| Crystal | Symmetry | System | Theory | Result |
|---|---|---|---|---|
| magnesium sulfide/Ge0.90625Si0.09375 heterojunction (substrate: GaAs(110)) | - | - | HSE06 + spin-orbit coupling | valence-band edge of MgS above that of Ge0.90625Si0.09375 -3.290 eV; calculated band gap Eg of MgS 4.532 eV; calculated band gap Eg of Ge0.90625Si0.09375 0.745 eV |
| Sn(PF6)F | P1, triclinic | Cl substituting for F, Wyckoff site 1a, x = 0.54, y = 0.92, z = 0.87 | DFT-HSE06 | transition level ε(2+/0) measured from the VBM 1.42 eV; transition level ε(2+/0) measured down from the CBM 4.82 eV |